| formula | symmetry | case | functional | remark | result |
|---|---|---|---|---|---|
| Na2TeI6 | P-31c, trigonal | - | r²SCAN+rVV10 | - | net moment 0.00 μB per atom |
| protactinium ruthenium arsenide (Pa4Ru7As6) | Im-3m, cubic | - | r2SCAN meta-GGA | - | volume 17.1 Å³ per atom |
| indium oxide (In2O3) | - | Br_i diffusion, bixbyite, q=+1 | RPA+ on r²SCAN's orbitals | this method missed its lab check | migration barrier (in all three dimensions) 1.19 eV |
| L12 YAl3 | Pm-3m, cubic | - | HSE06 hybrid DFT | - | density of states within about 0.2 eV of the Fermi level 0.246 states/eV per atom; mean Fermi velocity 9.866 10⁵ m/s |
| V4Cr2Ge3C3 | C2/c, monoclinic | - | r2SCAN meta-GGA | - | net moment 0.00 μB per atom |
| cadmium sulfide (CdS) | R3m, rhombohedral | p-type transport | r²SCAN + SOC | - | Seebeck coefficient at 900 K (doping 1e+18 per cm³) 735 μV/K; Seebeck coefficient at 900 K (doping 1e+19 per cm³) 537 μV/K; Seebeck coefficient at 900 K (doping 1e+20 per cm³) 340 μV/K; Seebeck coefficient at 900 K (doping 1e+21 per cm³) 160 μV/K |
| SrThP2S8 | P42/mbc, tetragonal | - | r²SCAN+rVV10 shifted to the HSE06 gap | - | refractive index at long wavelengths 2.27; electronic permittivity 5.17; refractive index at 589 nm 2.37; birefringence at long wavelengths 0.048; birefringence at 589 nm 0.060; Abbe number 18 |
| La2ZnSn | P4/mmm | - | r2SCAN meta-GGA | - | states at the Fermi level per eV per atom of its element (La 5d) 0.83; states at the Fermi level per eV per atom of its element (La 4f) 0.087; states at the Fermi level per eV per atom of its element (Zn 3d) 0.005; states at the Fermi level per eV per atom of its element (Sn 5s) 0.011; states at the Fermi level per eV per atom of its element (Sn 5p) 0.18 |
| rubidium lithium titanium sulfide (RbLiTiS3) | C2/c, monoclinic | - | r2SCAN meta-GGA | - | mean Bader charge (Rb) 0.83 e; mean Bader charge (Li) 0.90 e; mean Bader charge (Ti) 1.84 e; mean Bader charge (S) -1.19 e |
| Ca-Ta-Ir-Al compound CaTaIr2Al | I-4m2, tetragonal | - | r2SCAN meta-GGA | - | mean Bader basin volume (Ca) 13.3 Å³; mean Bader basin volume (Ta) 15.6 Å³; mean Bader basin volume (Ir) 30.4 Å³; mean Bader basin volume (Al) 6.5 Å³ |
| Mo3Se4TeS | Cm, monoclinic | - | r²SCAN+rVV10 | doubtful: the gap is so narrow that the bands may be inverted | hole mass (harmonic mean over directions) 0.751 m_e |
| palladium lead silicide (Pd5PbSi) | P4/mmm, tetragonal | - | r2SCAN meta-GGA | - | electrons per atom (filled shells, Si 3p) 2.7; band centre from the Fermi level (filled shells, Si 3p) -4.21 eV |
| strontium tin selenide (Sr2SnSe3) | Immm, orthorhombic | - | r²SCAN+rVV10 | - | bulk modulus 49 GPa |
| calcium copper nitride (CaCuN) | P4/mmm, tetragonal | - | r2SCAN meta-GGA | - | field gradient Vzz (Ca) 8.73 ×10²¹ V/m²; field gradient's asymmetry (Ca) 0.00; quadrupole coupling size (Ca) 8.61 MHz; highest NQR line (Ca) 1.85 MHz; field gradient Vzz (Cu) -9.69 ×10²¹ V/m²; field gradient's asymmetry (Cu) 0.00 |
| iridium boride (Ir2B3) | P63/mmc, hexagonal | - | r2SCAN meta-GGA | - | energy of formation -0.15 eV per atom |
| MnWN2 | P63/mmc | - | HSE06 hybrid DFT | - | calculated band gap 1.21 eV |
| molybdenum niobium vanadium selenide (Mo2NbVSe8) | Pmm2, orthorhombic | - | HSE06+D3(BJ) | - | energy of formation -0.80 eV per atom |
| titanium rhodium arsenide (TiRhAs) | F-43m, cubic | p-type transport | r²SCAN + SOC | The undoped crystal's own electrons and holes change the coefficient by 10 μV/K or more up to 10¹⁸ per cm³ at 900 K, and the second set's often at heavier doping and lower temperature too. Those values hang on the gap, and on giving electrons and holes the same relaxation time. r2SCAN usually makes a gap too narrow. HSE06 gives these bands a gap of 1.59 eV | highest power factor over relaxation time (300 K) 14 ×10¹⁰ W/(m K² s); highest power factor over relaxation time (600 K) 48 ×10¹⁰ W/(m K² s); highest power factor over relaxation time (900 K) 91 ×10¹⁰ W/(m K² s) |
| MnSn2O2Cl2 | C2/m, monoclinic | 120-degree spiral spin configuration | B3LYP | - | net moment 0.00 μB per atom |
| ordered SrTe0.5S0.5 | R-3m, rhombohedral | p-type transport | HSE06 + SOC | - | highest power factor over relaxation time (300 K) 2.9 ×10¹⁰ W/(m K² s); highest power factor over relaxation time (600 K) 8.2 ×10¹⁰ W/(m K² s); highest power factor over relaxation time (900 K) 17 ×10¹⁰ W/(m K² s) |
| K2Zr(BO3)2 | R-3m, rhombohedral | V_O, at the defect's most favorable μ limit | r²SCAN with HSE06 band edges | - | formation energy with Fermi level in mid gap 1.59 eV |
| SrMg2Au4 | I4/mmm | - | r2SCAN meta-GGA | - | states at Fermi level with spin-orbit coupling 0.23 per eV per atom |
| Nb-Pt compound NbPt7 | Fm-3m, cubic | - | AM05 | - | density of states within about 0.2 eV of the Fermi level 0.995 states/eV per atom |
| cesium holmium cadmium telluride (CsHoCdTe3) | Cmcm, orthorhombic | - | r²SCAN+rVV10 | - | highest phonon frequency 175 cm-1; highest longitudinal phonon frequency at gamma 175 cm-1; mean phonon frequency 89 cm-1; Debye temperature of the mean phonon frequency 171 K; widest phonon gap 0 cm-1; zero point energy 16.6 meV/atom |